Calculated properties

r2SCAN+U+rVV10 gives MnH2I2 (space group C2/m, No. 12) an in-plane effective mass of holes of 1.3 m₀, a m*_DOS,h of 3.7 m₀, an effective valence band density of states (300 K) of 1.8e+20 cm^-3, a valence-band separation E_v1 − E_v2 within the VBM spin channel of 0.00 eV and a splitting between the highest spin-up and highest spin-down valence states of 0.52 eV.